Calculated properties

| formula | symmetry | theory | mass-specific isochoric heat capacity at 298 K [J g⁻¹ K⁻¹] |
|---|---|---|---|
| O$_{4}$PZr | Cm | r2SCAN | 0.548 |